Computed values

Q: What does DFT (r2SCAN) give for Ga4Pb4GeS12 (space group P-42_1c)?
A: The E_hull is 6 meV/atom, the cohesive energy (E_coh) is 3.68 eV atom⁻¹, the density is 5.12 g/cc and the spin-orbit-corrected formation energy per atom is -0.687 eV atom⁻¹.
When it is measured, the density is 5.281 g/cm³ (tetragonal, calculated from X-ray cell).

Task: estimate the rSCAN result for BaNa2S2 (space group I4/mmm) (remark: doubtful).
Answer: effective mass of electrons 0.60 m_e